orthorhombic Fe3B (Pnma), interstitial Zn
functional: r2SCAN
remark: with one B atom pushed out of its site
intercalation voltage for one added Zn atom: -1.59 V
ΔV_rel(Zn_i): 16.7 Å³